Computed values

When ClF$_{6}$K$_{2}$ in C2/m is calculated with r²SCAN shifted to the HSE06 gap, the n(589 nm) at 29° from c is 1.70, the refractive index along the b axis at 589 nm is 1.71 and the n (λ = 589 nm, E at 28° to a) is 7.38.